Sc4S3O4 (Amm2, no. 38) / DFT-HSE06 / volume of the conventional unit cell 310.0 Å³ / number of formula units Z 2
yttrium copper ruthenium oxide (Y16CuRu15O48) (P-1, no. 2) / DFT-r2SCAN / volume of the conventional unit cell 914.4 Å³ / number of formula units Z 1
orthorhombic silicon diselenide (Ibam, no. 72) / r2SCAN+rVV10 / volume of the conventional unit cell (12 atoms) 335.8 Å³
CdZnOS (Cc, no. 9) / DFT-PBEsol / cell volume (Z = 4) 275.8 Å³
PdPt7In4 (P-1) / DFT-HSE06 / conventional cell volume 199.3 Å³ / number of atoms in the cell 12
Zn5CdTeS2Se3 (Cm, no. 8) / DFT (LDA) / unit cell volume (24 atoms) 536.4 Å³ / volume per atom 22.35 Å³
Np-Os compound NpOs2 (Fd-3m, no. 227) / DFT-r2SCAN / cell volume V (24 atoms) 431.0 Å³
Sn4Ge4Se7S5 (P1, no. 1) / rev-vdW-DF2 / volume of the conventional unit cell 530.8 Å³ / number of atoms in the cell 20
lithium bismuth niobium oxide (Li2BiNbO6) (R-3, no. 148) / SevenNet-0 (machine-learned potential) / volume of the conventional unit cell (hexagonal axes, 30 atoms) 352.6 Å³ / volume per atom 11.75 Å³
Ca2AsI (R-3m, no. 166) / DFT-r2SCAN / cell volume (hexagonal axes, Z = 3) 372.2 Å³
ZrHf3N4O2 (Amm2, no. 38) / DFT-PBEsol (remark: doubtful: it relaxed to a cell whose proportions differ from the given one's by over 8%) / conventional cell volume (20 atoms) 342.9 Å³
SnWS3Se (Imm2, no. 44) / DFT-r2SCAN / volume of the conventional unit cell 561.1 Å³ / number of formula units Z 4
C15 Co2Nb (Fd-3m, no. 227) / OFR2 / unit cell volume (24 atoms) 292.6 Å³
ThUO2N2 (R-3m) / r2SCAN+rVV10 / volume of the unit cell (hexagonal axes) 243.2 Å³ / number of formula units Z 3
CaFe2O7B2 (R32, no. 155) / r2SCAN+U / unit cell volume (hexagonal axes, Z = 3) 512.3 Å³ / volume per atom 14.23 Å³
cesium gallium fluoride (CsGaF4) (I-4m2, no. 119) / PET-MAD-S 1.6 (machine-learned potential) / unit cell volume (12 atoms) 237.4 Å³
Ta-Sn compound Ta8Sn (I4/mmm, no. 139) / DFT-PBEsol / cell volume V (18 atoms) 324.9 Å³
L12 Pd3La (Pm-3m, no. 221) / DFT-PBE / conventional cell volume (4 atoms) 75.72 Å³
potassium tin hydride (K2SnH6) (P-3m1, no. 164) / DFT-PBEsol / volume of the unit cell 123.9 Å³ / number of formula units Z 1
Li-Mn-Ga-Al compound Li2Mn5Ga3Al2 (P4/mmm, no. 123) / DFT-r2SCAN / cell volume V 171.7 Å³ / number of formula units Z 1
YSeBr (Pmmn) / r2SCAN+rVV10 / unit cell volume (Z = 2) 183.8 Å³
sodium hafnium tungsten oxide (Na2HfWO6) (R-3, no. 148) / vdW-DF3-opt2 / unit cell volume (hexagonal axes) 359.9 Å³ / number of atoms in the cell 30
BaSrAl4O8 (P1) / DFT-PBEsol / conventional cell volume (14 atoms) 200.0 Å³ / volume per atom 14.28 Å³
neodymium cobalt oxide (Nd2CoO4) (Fmmm, no. 69) / MACE-MPA-0 (machine-learned potential) (remark: not the ground state) / conventional cell volume (Z = 4) 369.5 Å³
Ti2SiGe (P-6m2, no. 187) / DFT (LDA) / unit-cell volume (4 atoms) 65.83 Å³
GaAlSiO5 (Cmc2_1, no. 36) / DFT-r2SCAN / unit cell volume (32 atoms) 307.4 Å³ / volume per atom 9.608 Å³
BeO (I4/m) / DFT-r2SCAN / unit cell volume (Z = 8) 127.2 Å³ / volume per atom 7.952 Å³
Sn6Mg2Li2Na2B9N9Se16 (P-6m2, no. 187) / HSEsol / volume of the conventional unit cell (Z = 1) 875.4 Å³ / volume per atom 19.03 Å³
indium gallium antimonide (In5Ga3Sb8) (I-4m2, no. 119) / PET-OMat-S (machine-learned potential) / unit cell volume (32 atoms) 1090 Å³ / volume per atom 34.07 Å³
cesium magnesium zinc telluride (Cs2MgZn2Te4) (Ibam, no. 72) / DFT-r2SCAN / volume of the conventional unit cell (Z = 4) 1310 Å³
Fe-Pt-Pd-Ni compound Fe3Pt3PdNi5 (Pm, no. 6) / DFT-PBE / unit cell volume 154.8 Å³ / number of atoms in the cell 12 / volume per atom 12.90 Å³
indium gallium phosphide (In2GaP3) (I-4m2, no. 119) / DFT (LDA) / unit-cell volume 276.0 Å³ / number of formula units Z 2